| crystal | symmetry | system | lab value | theory | remark | result |
|---|---|---|---|---|---|---|
| 4M-YSeF | - | Zr incorporated on the Y sublattice, Wyckoff 2e, x = 0.54, y = 0.25, z = 0.37 | - | r2SCAN with HSE06 band edges | - | zero-phonon transition energy for hole capture by the q = 0 defect 2.10 eV; Franck-Condon shift dFC for capture of a hole by a center of charge 0 0.39 eV; average vibrational quantum for hole capture by a center of charge 0 27 meV; lower bound to the Huang-Rhys S factor for hole capture at a centre in charge state 0 14.5; classical barrier for nonradiative hole capture in charge state 0 1.89 eV; PL peak position for radiative hole capture by the 0 charge state 1.71 eV |
| cubic CuRh₂Se₄(310) surface | Fd-3m | - | - | r²SCAN | - | E_surf 0.82 J/m^2 |
| monoclinic Y₂Mg₃Pt₄ | P2₁/c | - | - | r²SCAN | - | distance between the nearest magnesium and platinum atoms 2.66 Å; distance between the nearest yttrium and platinum atoms 2.84 Å |
| monoclinic AlNbO₄ | P2/c | - | - | r2SCAN with the gap of HSE06, with independent particles | - | max. principal optical refractive index extrapolated to zero photon energy 2.20; oscillator energy in the single-oscillator model of refractive index dispersion 8.4 eV |
| cubic Sr₇Cu₄₄As₂₃ | Fm-3m | - | - | r²SCAN | - | modulus of rigidity (G) 35.0 GPa; E-modulus 93.6 GPa; Poisson's coefficient ν 0.34; density 7.37 g/cm^3; B 96.1 GPa; universal anisotropy index (5G_V/GR + KV/KR − 6) 0.10 |
| orthorhombic Ba₂Y(CO₃)₂F₃ | Pbcn | Cl incorporated on the O sublattice, Wyckoff 8d, x = 0.09, y = 0.48, z = 0.89 | - | r2SCAN with HSE06 band edges | further charges may be stable | zero-phonon transition energy for hole capture by the q = -1 defect 3.96 eV; Franck-Condon shift dFC for capture of a hole by a center of charge -1 1.95 eV; average vibrational quantum for hole capture by a center of charge -1 89 meV; classical barrier for nonradiative hole capture in charge state -1 0.52 eV; PL peak position for radiative hole capture by the -1 charge state 2.01 eV; luminescence band width at 300 K for capture of a hole by the defect with charge -1 1.01 eV |
| monoclinic TcC₄H₆S₄ | C2/m | - | - | HSE | - | computed energy band gap 2.34 eV |
| monoclinic Ba₄FeNbO₈ | P2₁/c | - | - | r2SCAN+U | - | Vzz at the Fe nucleus -5.15 ×10²¹ V/m²; quadrupole asymmetry parameter for iron 0.89; Vzz at the Nb nucleus 2.68 ×10²¹ V/m²; quadrupole asymmetry parameter for niobium 0.80; absolute value of the nuclear quadrupole coupling constant of niobium 20.7 MHz; frequency of the uppermost Nb NQR line 3.27 MHz |
| orthorhombic Ni₅Pd | Cmmm | - | - | r²SCAN | - | modulus of rigidity (G) 91.8 GPa; E-modulus 240 GPa; Poisson's coefficient ν 0.31; density 9.77 g/cm^3; B 209 GPa; universal anisotropy index (5G_V/GR + KV/KR − 6) 0.63 |
| orthorhombic Rb₂S₃ | Cmc2₁ | - | - | r2SCAN+rVV10 | - | Rb 4p electron count per atom (filled states) 6.0; centre of gravity of the occupied Rb 4p states with respect to the top of the valence band -10.93 eV; S 3p electron count per atom (filled states) 4.6; centre of gravity of the occupied S 3p states with respect to the top of the valence band -2.79 eV |
| tetragonal Li₄NbO₄(110) surface | I4/m | Li termination above O | - | r²SCAN | - | electron work function 1.79 eV |
| rhombohedral Tl₂CdGeBr₆ | R3 | - | - | r2SCAN+rVV10 | - | volume per atom 31.3 Å^3/atom |
| monoclinic BeSiAsP | Cc | self-trapped electron polaron | - | r²SCAN | no self-trapped carrier was found | trapping energy 0.00 eV |
| Ruddlesden-Popper Ba2SnO4 | I4/mmm | - | - | MGGAC | - | computed energy band gap 3.98 eV |
| monoclinic BiSb₃Te₆ | Cm | N incorporated on the Te sublattice, on the 2a site, fractional coordinates 0.77, 0, 0.59 | - | r2SCAN+rVV10 with HSE06 band edges | - | trap level Et − Ev (-1/0) 0.00 eV; trap depth Ec − Et (-1/0) 0.52 eV |
| tetragonal CaTiPt₂Al | I-4m2 | - | - | r²SCAN | - | distance between the nearest platinum and aluminum atoms 2.55 Å; distance between the nearest titanium and platinum atoms 2.55 Å; distance between the nearest calcium and platinum atoms 3.20 Å |
| Zr2PdCu3Al2 | P3m1 | - | - | GGA-PBEsol | without LO-TO splitting | highest Γ-point phonon frequency 328 1/cm |
| monoclinic Mg₂In₆Bi | C2/m | - | - | r²SCAN | - | stiffness coefficient c46 1.3 GPa |
| hexagonal ScCo₂Ga₃ | P6/mmm | - | - | r²SCAN | - | density of states at the Fermi energy 0.65 per eV per atom |
| orthorhombic LaBO₃ | Cmcm | - | LaBO3 (high-temperature monoclinic, P21/m): density 5.06 g/cm³ (directly measured density) | r²SCAN | - | energy above the convex hull 27 meV atom⁻¹; cohesive energy of the solid 7.04 eV/atom; density 5.20 g/cm^3 |
| xenotime YPO₄(110) surface | - | 2 O termination above YP | - | r²SCAN | - | height of occupied surface states above the valence-band maximum (VBM) 0.45 eV; energy of the lowest unoccupied surface state below the CBM 0.58 eV; azimuthally averaged tensile surface stress 2.0 N/m |
| cubic VMnFe₆ | Pm-3 | - | - | r²SCAN | - | net magnetic moment μ 1.40 Bohr magnetons per atom |
| tetragonal Sr₂MgPd₄Si₃ | P-4m2 | - | - | r²SCAN | - | volume-normalized absorption cross section of a small nanosphere in water (400–700 nm) 34 μm²/μm³; volume-normalized absorption cross section of a small nanosphere in water (700–1350 nm) 6.1 μm²/μm³ |
| orthorhombic Ti₂FeCo₂ | Immm | +2% [001] uniaxial strain | - | vdW-DF2 | - | density of states within about 0.2 eV of the Fermi energy 1.256 states/eV per atom; spin polarization near the Fermi level -14.42 %; maximum local spin moment 1.261 μB |